Simulation summary

With r2SCAN+rVV10, we obtain for monoclinic AgLiKI3 in P21/m, #11 a field gradient Vzz (K) of -0.182 ×10²¹ V/m², a field gradient's asymmetry (K) of 0.39, a quadrupole coupling size (K) of 0.266 MHz, a highest NQR line (K) of 0.136 MHz, a field gradient Vzz (Li) of -0.037 ×10²¹ V/m² and a field gradient's asymmetry (Li) of 0.75.

With DFT-r2SCAN, we obtain for monoclinic Co4Mg3Ge3 in P21/m, #11 a density of 6.09 g/cm³, an energy above competing phases of 53 meV/atom, a cohesive energy of 3.70 eV/atom and a states at Fermi level of 0.54 per eV per atom.

With r2SCAN+U, we obtain for orthorhombic TiCr3La3BaO12 in Pmmm, #47 a quadrupole coupling size (Ti) of 9.18 MHz and a highest NQR line (Ti) of 1.93 MHz.

With HSE06+SOC, we obtain for electrons in MgTe in F-43m a Seebeck coefficient at 300 K (doping 1e+18 per cm³) of -279 μV/K, a Seebeck coefficient at 300 K (doping 1e+19 per cm³) of -113 μV/K and a Seebeck coefficient at 300 K (doping 1e+20 per cm³) of -76 μV/K.

Calculations on hexagonal In3ZnSc5 in P63/mcm, #193 with DFT-r2SCAN yield a formation energy of -0.49 eV per atom.

With revTPSS, we obtain for rhombohedral Pt3O8 in R-3, #148 (under biaxial strain of +1% in the (0001) plane) a density of states within about 0.4 eV of the Fermi level of 0.642 states/eV per atom.

Calculations on Pnma LaRhO3(001) on F-43m AlAs(110) with r2SCAN+rVV10 yield a work of separation of 2.50 J/m², a shortest distance across of 1.81 Å and an interface dipole of -1.11 eV.

Calculations on a neutral Ga-on-Al antisite (5-fold site) in Ca2Ga5Al3 in P-4m2 (30-atom cell) with DFT-r2SCAN yield a mean outward shift of the defect site's first shell of neighbours of -0.029 Å and a largest shift of a host atom of 0.063 Å.

With r2SCAN+rVV10, we obtain for triclinic C19H30I2N5Rh in P1, #1 an electron mass (at 8° from c) of 8.5 m_e and an electron mass (at 19° from the normal to the bc plane) of 27 m_e.

Calculations on cubic LiF(100)/orthorhombic RbO(011), lattice match 2 with r2SCAN+rVV10 with HSE06 band edges yield a valence offset (film less substrate) of -6.56 eV and a conduction offset (film less substrate) of 1.79 eV.

With r2SCAN+SOC, we obtain for C14H15ClN2OPd in P-1 a valence spin splitting of 0.00 meV, a valence spin splitting coefficient α of 0.00 eV Å, a conduction spin splitting of 0.00 meV and a conduction spin splitting coefficient α of 0.00 eV Å.

With r2SCAN with HSE06 band edges, we obtain for substitutional Si on the Al site (Si_Al) in monoclinic V3AlO9 in C2/c, #15 (remark: further charges may be stable) a transition level above valence band (+1/0) of 3.04 eV and a transition level below conduction band (+1/0) of 0.85 eV.

With DFT-r2SCAN, we obtain for orthorhombic Al3AuY in Pnma, #62 a states at the Fermi level of 0.28 per eV per atom.

Calculations on CoPtO4 in I41md with DFT-PBEsol yield a density of states within about 0.4 eV of the Fermi level of 0.641 states/eV per atom, a spin polarisation near the Fermi level of -8.68 % and a largest spin moment on one atom of 0.774 μB.

Calculations on monoclinic AgCu3 in C2/m, #12 with DFT-r2SCAN yield a unscreened plasma energy of free electrons of 8.50 eV, a least unscreened plasma energy over polarisations of 8.28 eV, a plasmonic quality −ε1/ε2 at 633 nm of 1.7, a sunlight absorbed by an opaque piece of 18 %, a daylight through a 10 nm film of 44 % and a width of hyperbolic range of 0.00 eV.

Calculations on monoclinic CoBiF5 in C2/c, #15 with r2SCAN+U yield a largest spin moment within a sphere of 2.62 μB, a mean spin splitting in the top 1 eV of filled states of 0.055 eV and a mean spin splitting in the bottom 1 eV of empty states of 0.031 eV.